DFT results

monoclinic Zn<sub>2</sub>Sn<sub>2</sub>Sb<sub>3</sub>As (C2); r2SCAN+rVV10, harmonic; top of the phonon spectrum by r2SCAN 230 cm⁻¹; vibrational entropy at 298 K by r2SCAN 320.0 J/(mol K); root-mean-square displacement of Sn along one axis at 0 K by r2SCAN 0.0401 Å; mean frequency of Sn's vibrations by r2SCAN 129 cm⁻¹; mean force constant of Sn by r2SCAN 145 N/m
orthorhombic Cu<sub>2</sub>GeTe<sub>2</sub>Se (Imm2); r2SCAN+rVV10, harmonic; top of the phonon spectrum by r2SCAN 232 cm⁻¹; vibrational entropy at 298 K by r2SCAN 237.0 J/(mol K); most imaginary phonon (negative, or 0 if there is none) by r2SCAN 0 cm⁻¹; root-mean-square displacement of Ge along one axis at 0 K by r2SCAN 0.0443 Å; mean frequency of Ge's vibrations by r2SCAN 163 cm⁻¹; mean force constant of Ge by r2SCAN 132 N/m